Computed values

LaHS (P63/mmc) by r2SCAN -> distance to the next valence band 0.00 eV